Simulation summary

According to r²SCAN, Al3Pt2RhZr3 (P-62m, #189) has a Zr-4d N(EF) per eV per Zr atom of 0.75, a Rh-4d N(EF) per eV per Rh atom of 0.24, a Pt-5d N(EF) per eV per Pt atom of 0.19 and an Al-3p N(EF) per eV per Al atom of 0.32.

According to r2SCAN+rVV10, BaBSe3 (C2/m) has a Ba-5d N(EF) per eV per Ba atom of 0.023, a B-2p N(EF) per eV per B atom of 0.012 and a Se-4p N(EF) per eV per Se atom of 0.14.

According to r²SCAN, Al6Au12Ag (R-3, #148) has an Ag-4d N(EF) per eV per Ag atom of 0.043, an Au-5d N(EF) per eV per Au atom of 0.077 and an Al-3p N(EF) per eV per Al atom of 0.33.

At the r²SCAN level, Ir6Zr2B (Fm-3m, #225) shows a Zr-4d N(EF) per eV per Zr atom of 0.088, an Ir-5d N(EF) per eV per Ir atom of 0.46 and a B-2p N(EF) per eV per B atom of 0.066.